We ran r2SCAN on YAuGa (Imm2) and found that its Y 4d contribution to N(EF) in states per eV per Y atom is 0.53, its Au 5d contribution to N(EF) in states per eV per Au atom is 0.045, its Ga 4s contribution to N(EF) in states per eV per Ga atom is 0.015 and its Ga 4p contribution to N(EF) in states per eV per Ga atom is 0.16.
We ran OFR2 on nickel at the platinum position (NiPt) in BaPtCu (P-6m2) (sublattice concentration 1/8) (remark: doubtful: it includes the strain energy of another functional's geometry) and found that its ΔE_sub is 1.65 eV.